Computed values

## VNi2Pd (I4/mmm)
r2SCAN meta-GGA results
per-atom electron population of the occupied V(3d) states: 3.9
occupied V 3d band center relative to the Fermi level: -2.31 eV
per-atom electron population of the occupied Ni(3d) states: 8.8
occupied Ni 3d band center relative to the Fermi level: -1.91 eV
per-atom electron population of the occupied Pd(4d) states: 9.2
occupied Pd 4d band center relative to the Fermi level: -4.06 eV

## BN (F-43m), Be on B's site next to a vacancy of B
r2SCAN meta-GGA results
remark: Be_B–v_B(-3) may not be converged; Be_B–v_B(-4) may not be converged; Be_B–v_B can rearrange into a lower defect
(3-/4-) CTL above the VBM: 4.17 eV

## Sr5C2Te (Cm)
r2SCAN meta-GGA results
formation enthalpy: -0.51 eV/atom

## Na2ScF5 (Cmcm)
r2SCAN meta-GGA results
electron effective mass m*: 5.70 m0

## rhombohedral RbLaO2(10-14) on a tetragonal LaOF(101) substrate
r2SCAN+rVV10 results
work of separation: 0.748 J/m^2
shortest nearest-neighbour distance across the interface: 2.39 angstrom
interface dipole potential: -1.24 eV

## Zn3MnSe4 (P-43m)
HSE06 hybrid DFT results
calculated minimum direct band gap: 2.41 eV

## SmCuIn (P-62m)
r2SCAN meta-GGA results
G: 28.4 GPa
Young's modulus E: 76.1 GPa
negative ratio of transverse to axial strain: 0.34
mass per unit volume: 8.37 g/cc
bulk modulus: 78.7 GPa
universal anisotropy index A^U: 7.6

## InSiS3 (C2/m), electron self-trapping
r2SCAN+rVV10 results
remark: no self-trapped carrier was found
stabilisation energy of the self-trapped state: 0.00 eV

## Tl3PbNi2F9 (P-3m1)
HSE06 hybrid DFT results
calculated minimum direct band gap: 4.85 eV
calculated band gap with SOC: 4.55 eV

## SrPdO3 (Cmcm)
r2SCAN meta-GGA results
averaged Sr self-IFC: 148 N/m
averaged Pd self-IFC: 497 N/m
averaged O self-IFC: 190 N/m

## Hf2ZrTiN2 (Pm), superlattice, 1/1 stacking
SG4 results
electronic DOS in a window of about ±0.4 eV centered on the Fermi energy: 0.745 states/eV per atom

## RbLuCuSe3 (Cmcm)
r2SCAN+rVV10 results
V_zz at the Rb nucleus: 2.52 ×10²¹ V/m²
EFG asymmetry (Rb): 0.60
absolute value of the nuclear quadrupole coupling constant of rubidium: 8.12 MHz
highest pure quadrupole resonance frequency of rubidium: 4.30 MHz
V_zz at the Lu nucleus: 5.90 ×10²¹ V/m²
EFG asymmetry (Lu): 0.32

## La6ReO12 (R-3)
r2SCAN meta-GGA results
V_zz at the La nucleus: -19.6 ×10²¹ V/m²
EFG asymmetry (La): 0.56
absolute value of the nuclear quadrupole coupling constant of lanthanum: 97.5 MHz
highest pure quadrupole resonance frequency of lanthanum: 20.2 MHz
V_zz at the Re nucleus: -20.6 ×10²¹ V/m²
EFG asymmetry (Re): 0.00

## KAsO2 (potassium arsenite) (Pbcm)
r2SCAN shifted to the HSE06 gap results
refractive index along the a axis at 589 nm: 1.71
index of refraction along b at a wavelength of 589 nm: 1.84
refractive index n_c at 589 nm: 1.82

## Ti5Sn3 on GaN(0001)
r2SCAN meta-GGA results
interface energy: -0.78 J/m^2

## anti-ThCr2Si2-type La2BiO2(103) on a cubic AlAs(110) substrate
r2SCAN+rVV10 results
shortest nearest-neighbour distance across the interface: 1.79 angstrom
interface dipole potential: -1.54 eV